DFT results

Within r²SCAN+rVV10, a single manganese impurity atom in cubic Tb4Sb3 (space group #220) (remark: it replaces Sb; with a chemical potential of -2.51 eV for the replaced atom) is found to have a dissolution energy from the elemental solute of 0.75 eV.